Calculated properties

Compound; Symmetry; System; Method; Remark; Result
barium thulium silver selenide BaTmAgSe₃; No. 63; -; r2SCAN+rVV10; -; ΔE(VB1–VB2) 0.02 eV
titanium niobium molybdenum oxide TiNbMo₂O₆; No. 146; -; DFT-r2SCAN; -; min. optical phonon freq. at Γ (imag. as negative) 109.8 cm-1
intermetallic Y₃MnCo₈; No. 160; -; DFT-r2SCAN; -; V/N 14.7 Å3/atom
thallium tin sulfide Tl₂Sn₂S₃; No. 15; -; r2SCAN+rVV10; -; "average Tl vibrational frequency ω_av 47 cm-1; average Sn vibrational frequency ω_av 93 cm-1; average S vibrational frequency ω_av 197 cm-1"
CrSn₃(PO₄)₆; No. 146; -; DFT-r2SCAN; -; "P–O nearest-neighbor distance 1.51 Å; Cr–O nearest-neighbor distance 1.80 Å; Sn–O nearest-neighbor distance 1.99 Å"
lead germanide Pb₃Ge₅; No. 38; biaxially strained by +1.5% in the (010) plane; PET-OMat-S (machine-learned potential); doubtful: it relaxed to a cell whose proportions differ from the given one's by over 8%; "ΔE vs. the undeformed cell 1.573 meV atom⁻¹; average in-plane normal stress (+ tensile, − compressive) 0.528 GPa"
GeP₂Se₆; No. 146; -; r2SCAN+rVV10 and r2SCAN; -; "maximum e_33 over all directions 0.19 C/m²; maximum longitudinal piezoelectric strain constant 5.6 pC/N; largest piezoelectric shear constant d 11.7 pC/N; absolute value of the hydrostatic piezoelectric modulus d_h 0.9 pC/N; max. longitudinal piezo voltage constant g 42.6 mV m/N; maximum thickness-mode electromechanical coupling coefficient k_t² 0.3 %"
SrSi7P10; P1; C on P's site, site 1a at 0.35 0.43 0.25, in the growth that favours it most; r2SCAN with HSE06 band edges; -; "formation energy at the VBM for charge state 0 1.99 eV; formation energy at the VBM for charge state -1 2.21 eV"
Ag₂CdGeS₄; No. 33; -; DFT-r2SCAN; -; "barrier height for polarisation switching, upper bound 175 meV atom⁻¹; total-energy difference E(nonpolar reference) − E(polar) 175 meV atom⁻¹"
F; R-3m; at 4 GPa; SevenNet-l3i5+D3(BJ) (machine-learned potential); -; min. optical phonon freq. at Γ (imag. as negative) 226.5 cm-1
technetium carbide Tc₂C; No. 194; -; DFT-r2SCAN; -; "plasma frequency 6.09 eV; v_F,rms 7.07 ×10⁵ m/s; resistivity–mean free path product (ρλ) 9.69 ×10⁻¹⁶ Ω m²; ω_p,min 4.94 eV; ω_p,max 7.91 eV; product of resistivity and electron mean free path along the most favourable axis 5.99 ×10⁻¹⁶ Ω m²"
intermetallic HfNb₂Au; No. 123; -; WC+SOC; doubtful; avg. Fermi velocity v_F 2.862 10⁵ m/s